Crystal; Space group; Method; Result
Zr2RhAu3; #99; r²SCAN; "plasma frequency 3.26 eV; rms Fermi velocity 3.67 ×10⁵ m/s; resistivity times mean free path 18.7 ×10⁻¹⁶ Ω m²; lowest plasma frequency 2.24 eV; highest plasma frequency 3.66 eV; resistivity times mean free path along best axis 15.0 ×10⁻¹⁶ Ω m²"
CaFeIrSi2; #119; r²SCAN; "plasma frequency 2.30 eV; rms Fermi velocity 2.96 ×10⁵ m/s; resistivity times mean free path 29.5 ×10⁻¹⁶ Ω m²; lowest plasma frequency 1.80 eV; highest plasma frequency 2.52 eV; resistivity times mean free path along best axis 24.9 ×10⁻¹⁶ Ω m²"
YNiGa2Al2; Cmcm; r²SCAN; "plasma frequency 4.38 eV; rms Fermi velocity 6.15 ×10⁵ m/s; resistivity times mean free path 17.2 ×10⁻¹⁶ Ω m²; lowest plasma frequency 3.06 eV; highest plasma frequency 5.07 eV; resistivity times mean free path along best axis 13.1 ×10⁻¹⁶ Ω m²"
Ca3PdZn3; #12; r²SCAN; "plasma frequency 3.60 eV; rms Fermi velocity 4.66 ×10⁵ m/s; resistivity times mean free path 19.9 ×10⁻¹⁶ Ω m²; lowest plasma frequency 2.58 eV; highest plasma frequency 4.22 eV; resistivity times mean free path along best axis 14.8 ×10⁻¹⁶ Ω m²"
CaMgZn; #62; r²SCAN; "plasma frequency 4.42 eV; rms Fermi velocity 5.77 ×10⁵ m/s; resistivity times mean free path 15.6 ×10⁻¹⁶ Ω m²; lowest plasma frequency 3.82 eV; highest plasma frequency 5.41 eV; resistivity times mean free path along best axis 11.0 ×10⁻¹⁶ Ω m²"
NaLuCu2P2; #164; r²SCAN; "plasma frequency 2.38 eV; rms Fermi velocity 5.85 ×10⁵ m/s; resistivity times mean free path 54.0 ×10⁻¹⁶ Ω m²; lowest plasma frequency 1.46 eV; highest plasma frequency 2.72 eV; resistivity times mean free path along best axis 44.0 ×10⁻¹⁶ Ω m²"
Sc2TiNi9; #123; r²SCAN; "plasma frequency 3.32 eV; rms Fermi velocity 2.65 ×10⁵ m/s; resistivity times mean free path 16.7 ×10⁻¹⁶ Ω m²; lowest plasma frequency 3.24 eV; highest plasma frequency 3.36 eV; resistivity times mean free path along best axis 15.7 ×10⁻¹⁶ Ω m²"
Rb8Rh3O8; #12; r2SCAN+rVV10; "plasma frequency 0.53 eV; rms Fermi velocity 0.62 ×10⁵ m/s; resistivity times mean free path 116 ×10⁻¹⁶ Ω m²; lowest plasma frequency 0.02 eV; highest plasma frequency 0.88 eV; resistivity times mean free path along best axis 42.7 ×10⁻¹⁶ Ω m²"
Ti2IrGa3; #194; r²SCAN; "plasma frequency 2.34 eV; rms Fermi velocity 2.66 ×10⁵ m/s; resistivity times mean free path 25.6 ×10⁻¹⁶ Ω m²; lowest plasma frequency 2.00 eV; highest plasma frequency 2.91 eV; resistivity times mean free path along best axis 19.6 ×10⁻¹⁶ Ω m²"
CaLa2YSe4; #10; r2SCAN+rVV10; "plasma frequency 4.11 eV; rms Fermi velocity 6.15 ×10⁵ m/s; resistivity times mean free path 18.9 ×10⁻¹⁶ Ω m²; lowest plasma frequency 3.94 eV; highest plasma frequency 4.33 eV; resistivity times mean free path along best axis 17.5 ×10⁻¹⁶ Ω m²"
Hf2Fe2Al; Cmmm; r²SCAN; "plasma frequency 4.07 eV; rms Fermi velocity 4.31 ×10⁵ m/s; resistivity times mean free path 14.3 ×10⁻¹⁶ Ω m²; lowest plasma frequency 2.70 eV; highest plasma frequency 4.93 eV; resistivity times mean free path along best axis 9.61 ×10⁻¹⁶ Ω m²"
BaPd3P2; C2/m; r²SCAN; "plasma frequency 2.88 eV; rms Fermi velocity 3.75 ×10⁵ m/s; resistivity times mean free path 23.9 ×10⁻¹⁶ Ω m²; lowest plasma frequency 2.20 eV; highest plasma frequency 3.65 eV; resistivity times mean free path along best axis 15.7 ×10⁻¹⁶ Ω m²"
HfPt2Cu; #123; r²SCAN; "plasma frequency 5.21 eV; rms Fermi velocity 8.43 ×10⁵ m/s; resistivity times mean free path 15.5 ×10⁻¹⁶ Ω m²; lowest plasma frequency 3.43 eV; highest plasma frequency 5.90 eV; resistivity times mean free path along best axis 11.9 ×10⁻¹⁶ Ω m²"
Cu3Au4Zn2; C2/m; r²SCAN; "plasma frequency 7.57 eV; rms Fermi velocity 11.6 ×10⁵ m/s; resistivity times mean free path 10.3 ×10⁻¹⁶ Ω m²; lowest plasma frequency 6.85 eV; highest plasma frequency 8.14 eV; resistivity times mean free path along best axis 8.99 ×10⁻¹⁶ Ω m²"
CuAg7; #166; r²SCAN; "plasma frequency 8.84 eV; rms Fermi velocity 13.8 ×10⁵ m/s; resistivity times mean free path 8.87 ×10⁻¹⁶ Ω m²; lowest plasma frequency 8.26 eV; highest plasma frequency 9.11 eV; resistivity times mean free path along best axis 8.16 ×10⁻¹⁶ Ω m²"
La5Sb3Br; P63/mcm; r2SCAN+rVV10; "plasma frequency 2.29 eV; rms Fermi velocity 3.23 ×10⁵ m/s; resistivity times mean free path 33.5 ×10⁻¹⁶ Ω m²; lowest plasma frequency 1.69 eV; highest plasma frequency 3.16 eV; resistivity times mean free path along best axis 18.7 ×10⁻¹⁶ Ω m²"
EuMg5Bi2Sb2; P-3m1; r2SCAN+rVV10; "plasma frequency 0.37 eV; rms Fermi velocity 1.84 ×10⁵ m/s; resistivity times mean free path 859 ×10⁻¹⁶ Ω m²; lowest plasma frequency 0.22 eV; highest plasma frequency 0.42 eV; resistivity times mean free path along best axis 654 ×10⁻¹⁶ Ω m²"
CaCu5-type LaNi5; -; r²SCAN; "plasma frequency 3.95 eV; rms Fermi velocity 3.45 ×10⁵ m/s; resistivity times mean free path 12.4 ×10⁻¹⁶ Ω m²; lowest plasma frequency 3.68 eV; highest plasma frequency 4.43 eV; resistivity times mean free path along best axis 9.68 ×10⁻¹⁶ Ω m²"
Zr3Fe8In; R3m; r²SCAN; "plasma frequency 2.58 eV; rms Fermi velocity 2.41 ×10⁵ m/s; resistivity times mean free path 20.9 ×10⁻¹⁶ Ω m²; lowest plasma frequency 2.54 eV; highest plasma frequency 2.60 eV; resistivity times mean free path along best axis 20.3 ×10⁻¹⁶ Ω m²"
Zr2TiNi3PdAs4; #6; r²SCAN; "plasma frequency 1.18 eV; rms Fermi velocity 2.10 ×10⁵ m/s; resistivity times mean free path 79.0 ×10⁻¹⁶ Ω m²; lowest plasma frequency 0.93 eV; highest plasma frequency 1.30 eV; resistivity times mean free path along best axis 62.4 ×10⁻¹⁶ Ω m²"
Ni6Cu5As; #71; r²SCAN; "plasma frequency 4.47 eV; rms Fermi velocity 4.50 ×10⁵ m/s; resistivity times mean free path 11.7 ×10⁻¹⁶ Ω m²; lowest plasma frequency 3.79 eV; highest plasma frequency 5.38 eV; resistivity times mean free path along best axis 8.31 ×10⁻¹⁶ Ω m²"
InGaSn6; P4/mmm; r²SCAN; "plasma frequency 8.93 eV; rms Fermi velocity 12.7 ×10⁵ m/s; resistivity times mean free path 8.19 ×10⁻¹⁶ Ω m²; lowest plasma frequency 8.89 eV; highest plasma frequency 8.96 eV; resistivity times mean free path along best axis 8.01 ×10⁻¹⁶ Ω m²"
TaNi12Ge3; #123; r²SCAN; "plasma frequency 2.15 eV; rms Fermi velocity 3.04 ×10⁵ m/s; resistivity times mean free path 33.1 ×10⁻¹⁶ Ω m²; lowest plasma frequency 1.19 eV; highest plasma frequency 2.49 eV; resistivity times mean free path along best axis 24.4 ×10⁻¹⁶ Ω m²"
Mg2AgAu3; P4/mmm; r²SCAN; "plasma frequency 7.87 eV; rms Fermi velocity 12.6 ×10⁵ m/s; resistivity times mean free path 10.3 ×10⁻¹⁶ Ω m²; lowest plasma frequency 7.75 eV; highest plasma frequency 8.12 eV; resistivity times mean free path along best axis 10.3 ×10⁻¹⁶ Ω m²"
Li2MnTiSe4; P2/m; r²SCAN; "plasma frequency 1.33 eV; rms Fermi velocity 2.97 ×10⁵ m/s; resistivity times mean free path 84.9 ×10⁻¹⁶ Ω m²; lowest plasma frequency 0.89 eV; highest plasma frequency 1.58 eV; resistivity times mean free path along best axis 60.9 ×10⁻¹⁶ Ω m²"
Hf3Fe4P4; #71; r²SCAN; "plasma frequency 2.40 eV; rms Fermi velocity 2.26 ×10⁵ m/s; resistivity times mean free path 22.8 ×10⁻¹⁶ Ω m²; lowest plasma frequency 2.18 eV; highest plasma frequency 2.69 eV; resistivity times mean free path along best axis 19.8 ×10⁻¹⁶ Ω m²"
SrNi2Si2; Fddd; r²SCAN; "plasma frequency 3.58 eV; rms Fermi velocity 3.86 ×10⁵ m/s; resistivity times mean free path 15.8 ×10⁻¹⁶ Ω m²; lowest plasma frequency 3.44 eV; highest plasma frequency 3.81 eV; resistivity times mean free path along best axis 14.5 ×10⁻¹⁶ Ω m²"
YRhSn2; #63; r²SCAN; "plasma frequency 3.63 eV; rms Fermi velocity 5.44 ×10⁵ m/s; resistivity times mean free path 22.0 ×10⁻¹⁶ Ω m²; lowest plasma frequency 3.26 eV; highest plasma frequency 3.81 eV; resistivity times mean free path along best axis 20.9 ×10⁻¹⁶ Ω m²"
Sc4RhCu2Al; #166; r²SCAN; "plasma frequency 3.59 eV; rms Fermi velocity 3.86 ×10⁵ m/s; resistivity times mean free path 15.6 ×10⁻¹⁶ Ω m²; lowest plasma frequency 3.00 eV; highest plasma frequency 3.86 eV; resistivity times mean free path along best axis 13.7 ×10⁻¹⁶ Ω m²"
La3Pt4Ga7; C2/m; r²SCAN; "plasma frequency 3.14 eV; rms Fermi velocity 3.77 ×10⁵ m/s; resistivity times mean free path 20.6 ×10⁻¹⁶ Ω m²; lowest plasma frequency 2.41 eV; highest plasma frequency 3.83 eV; resistivity times mean free path along best axis 14.8 ×10⁻¹⁶ Ω m²"
Cu7Al; Fm-3m; r²SCAN; "plasma frequency 7.90 eV; rms Fermi velocity 10.0 ×10⁵ m/s; resistivity times mean free path 8.20 ×10⁻¹⁶ Ω m²"
FeRh4PdGa2; #123; r²SCAN; "plasma frequency 4.36 eV; rms Fermi velocity 5.16 ×10⁵ m/s; resistivity times mean free path 16.7 ×10⁻¹⁶ Ω m²; lowest plasma frequency 4.12 eV; highest plasma frequency 4.47 eV; resistivity times mean free path along best axis 15.1 ×10⁻¹⁶ Ω m²"